compound, symmetry, theory, result
lutetium scandium copper oxide (LuScCu4O8), "I-4, No. 82", HSE06, unit cell volume 286.5 Å³; number of formula units Z 2; volume per atom 10.23 Å³
AlIn3GaP3As2, "Pm, No. 6", MACE-MPA-0 (machine-learned potential), unit cell volume 507.4 Å³; number of atoms in the cell 20
intermetallic ZrHg, "P4/mmm, No. 123", r2SCAN, unit cell volume 42.70 Å³; number of formula units Z 1
Sn2GeSi5, "P3m1, No. 156", HSE06, unit cell volume (8 atoms) 190.5 Å³